Calculated properties

ScGeTaO6 in P42nm by r²SCAN → powder SHG coefficient 2.64 pm/V, largest second-harmonic generation d coefficient for all-parallel polarisations 4.67 pm/V, Miller's delta 0.056 pm/V
MnSb2 in I4/mcm by r²SCAN → crystal density 7.505 g/cm³, mean nearest-neighbor separation 2.928 Å, lattice parameter along the a axis 6.731 Å, c lattice constant 5.830 Å, ⟨d⟩ from the Sb site to its 15 NNs 3.352 Å